Computed values

Q: What does r²SCAN give for Y₃RhZn₈ (R3m)?
A: The energy above hull (E_hull) is 91 meV/atom, the crystal binding energy relative to isolated atoms is 2.86 eV/atom, the DOS at EF is 0.41 per eV per atom, the bare electronic specific heat coefficient γ is 11.8 mJ/(mol K²) and the density is 7.10 g/cm^3.

Q: What does r²SCAN give for HoRu3B2 (P6/mmm)?
A: The energy above hull (E_hull) is 0.0 meV/atom, the DOS at EF is 0.59 per eV per atom, the bare electronic specific heat coefficient γ is 8.34 mJ/(mol K²) and the density is 10.45 g/cm^3.

Q: What does r²SCAN give for Cr3P (Pm-3n)?
A: The energy above hull (E_hull) is 128 meV/atom, the crystal binding energy relative to isolated atoms is 3.64 eV/atom, the DOS at EF is 0.65 per eV per atom, the bare electronic specific heat coefficient γ is 6.12 mJ/(mol K²) and the density is 7.16 g/cm^3.
In experiments on Cr3P (tetragonal, I-4), the density is 6.1 g/cm³.

Task: estimate the r²SCAN result for Ti2Co21B6 (Fm-3m).
Answer: energy above hull (E_hull) 50 meV/atom, crystal binding energy relative to isolated atoms 5.25 eV/atom, DOS at EF 0.79 per eV per atom, bare electronic specific heat coefficient γ 53.9 mJ/(mol K²) and density 8.22 g/cm^3

Task: estimate the r²SCAN result for Sr₂Zn₁₅Al₂ (R-3m).
Answer: energy above hull (E_hull) 43 meV/atom, crystal binding energy relative to isolated atoms 1.93 eV/atom, DOS at EF 0.18 per eV per atom, bare electronic specific heat coefficient γ 8.2 mJ/(mol K²) and density 6.36 g/cm^3

Task: estimate the r²SCAN+rVV10 result for CoNb2Se4S2 (C2/m).
Answer: energy above hull (E_hull) 76 meV/atom, crystal binding energy relative to isolated atoms 4.75 eV/atom, DOS at EF 0.11 per eV per atom, bare electronic specific heat coefficient γ 2.43 mJ/(mol K²) and density 5.57 g/cm^3

Q: What does r²SCAN give for SrNiIn₃ (I4mm)?
A: The energy above hull (E_hull) is 75 meV/atom, the crystal binding energy relative to isolated atoms is 3.12 eV/atom, the DOS at EF is 0.51 per eV per atom, the bare electronic specific heat coefficient γ is 6.05 mJ/(mol K²) and the density is 6.69 g/cm^3.

Q: What does r²SCAN give for Sr2PtSn6 (P-3m1)?
A: The energy above hull (E_hull) is 60 meV/atom, the crystal binding energy relative to isolated atoms is 3.71 eV/atom, the DOS at EF is 0.41 per eV per atom, the bare electronic specific heat coefficient γ is 8.64 mJ/(mol K²), the density is 7.44 g/cm^3 and the E_form (SOC) is -0.493 eV/atom.

Q: What does r²SCAN give for MgPd₆In₈ (R-3)?
A: The energy above hull (E_hull) is 0.0 meV/atom, the crystal binding energy relative to isolated atoms is 3.62 eV/atom, the DOS at EF is 0.27 per eV per atom, the bare electronic specific heat coefficient γ is 9.6 mJ/(mol K²) and the density is 8.86 g/cm^3.

Task: estimate the r²SCAN result for ZrTa5 (Cmmm).
Answer: energy above hull (E_hull) 102 meV/atom, crystal binding energy relative to isolated atoms 7.48 eV/atom, DOS at EF 1.40 per eV per atom, bare electronic specific heat coefficient γ 19.86 mJ/(mol K²), density 14.68 g/cm^3 and E_form (SOC) 0.091 eV/atom

Q: What does r²SCAN give for Ca2AuGa5 (Cmcm)?
A: The energy above hull (E_hull) is 29 meV/atom, the crystal binding energy relative to isolated atoms is 3.27 eV/atom, the DOS at EF is 0.32 per eV per atom, the bare electronic specific heat coefficient γ is 6.08 mJ/(mol K²), the density is 6.39 g/cm^3 and the E_form (SOC) is -0.553 eV/atom.

Q: What does r²SCAN give for Sc₃AsSe₂ (C2/m)?
A: The energy above hull (E_hull) is 4 meV/atom, the crystal binding energy relative to isolated atoms is 5.12 eV/atom, the DOS at EF is 0.49 per eV per atom, the bare electronic specific heat coefficient γ is 6.96 mJ/(mol K²) and the density is 4.97 g/cm^3.

Q: What does r²SCAN give for PtAu₂Zn₂ (Cmmm)?
A: The energy above hull (E_hull) is 22 meV/atom, the crystal binding energy relative to isolated atoms is 3.43 eV/atom, the DOS at EF is 0.21 per eV per atom, the bare electronic specific heat coefficient γ is 2.45 mJ/(mol K²), the density is 15.09 g/cm^3 and the E_form (SOC) is -0.328 eV/atom.

Task: estimate the r²SCAN+rVV10 result for PtPS₄ (P-1).
Answer: energy above hull (E_hull) 126 meV/atom, crystal binding energy relative to isolated atoms 3.88 eV/atom, DOS at EF 0.60 per eV per atom, bare electronic specific heat coefficient γ 8.40 mJ/(mol K²), density 4.08 g/cm^3 and E_form (SOC) -0.210 eV/atom

Task: estimate the r²SCAN result for PtCu₃Au (C2/c).
Answer: energy above hull (E_hull) 22 meV/atom, crystal binding energy relative to isolated atoms 4.27 eV/atom, DOS at EF 0.30 per eV per atom, bare electronic specific heat coefficient γ 3.50 mJ/(mol K²), density 14.32 g/cm^3 and E_form (SOC) -0.106 eV/atom

Q: What does r²SCAN+rVV10 give for Tl₅PaS₆ (C2/m)?
A: The energy above hull (E_hull) is 19 meV/atom, the crystal binding energy relative to isolated atoms is 3.87 eV/atom, the DOS at EF is 0.57 per eV per atom, the bare electronic specific heat coefficient γ is 16.2 mJ/(mol K²), the density is 7.52 g/cm^3 and the E_form (SOC) is -0.734 eV/atom.

Task: estimate the r²SCAN result for Rh₂CrSn (P4/mmm).
Answer: energy above hull (E_hull) 69 meV/atom, crystal binding energy relative to isolated atoms 4.75 eV/atom, DOS at EF 0.57 per eV per atom, bare electronic specific heat coefficient γ 5.40 mJ/(mol K²), density 10.19 g/cm^3 and E_form (SOC) -0.341 eV/atom

Q: What does r²SCAN give for Zr₄BiAs₂P (P-6m2)?
A: The energy above hull (E_hull) is 73 meV/atom, the crystal binding energy relative to isolated atoms is 5.43 eV/atom, the DOS at EF is 0.26 per eV per atom, the bare electronic specific heat coefficient γ is 4.96 mJ/(mol K²), the density is 7.33 g/cm^3 and the E_form (SOC) is -1.155 eV/atom.

Q: What does r²SCAN give for Ba₄Pt₃Cu (Pmm2)?
A: The energy above hull (E_hull) is 45 meV/atom, the crystal binding energy relative to isolated atoms is 4.31 eV/atom, the DOS at EF is 0.32 per eV per atom, the bare electronic specific heat coefficient γ is 6.08 mJ/(mol K²), the density is 8.23 g/cm^3 and the E_form (SOC) is -0.625 eV/atom.

Task: estimate the r²SCAN result for trititanium aluminide (Ti₃Al) (Pmmn).
Answer: energy above hull (E_hull) 13 meV/atom, crystal binding energy relative to isolated atoms 4.69 eV/atom, DOS at EF 0.77 per eV per atom, bare electronic specific heat coefficient γ 7.24 mJ/(mol K²) and density 4.24 g/cm^3
Measurements on Ti3Al (P63/mmc) find a density of 4.2 g/cm³.

Q: What does r²SCAN+rVV10 give for MgV₈O₂₀ (Pm)?
A: The energy above hull (E_hull) is 45 meV/atom, the crystal binding energy relative to isolated atoms is 5.95 eV/atom, the DOS at EF is 0.24 per eV per atom, the bare electronic specific heat coefficient γ is 16.5 mJ/(mol K²) and the density is 3.53 g/cm^3.

Q: What does r²SCAN+rVV10 give for Bi4As3Te (Pm)?
A: The energy above hull (E_hull) is 66 meV/atom, the crystal binding energy relative to isolated atoms is 2.76 eV/atom, the DOS at EF is 0.39 per eV per atom, the bare electronic specific heat coefficient γ is 7.28 mJ/(mol K²), the density is 8.45 g/cm^3 and the E_form (SOC) is 0.010 eV/atom.

Task: estimate the r²SCAN result for Zr₂Nb₄Ga₃C₃ (C2/c).
Answer: energy above hull (E_hull) 0.0 meV/atom, crystal binding energy relative to isolated atoms 6.42 eV/atom, DOS at EF 0.31 per eV per atom, bare electronic specific heat coefficient γ 8.8 mJ/(mol K²) and density 7.32 g/cm^3

Q: What does r²SCAN give for Hf₄PtGa (P4/mcc)?
A: The energy above hull (E_hull) is 33 meV/atom, the crystal binding energy relative to isolated atoms is 6.28 eV/atom, the DOS at EF is 1.01 per eV per atom, the bare electronic specific heat coefficient γ is 14.28 mJ/(mol K²), the density is 13.74 g/cm^3 and the E_form (SOC) is -0.628 eV/atom.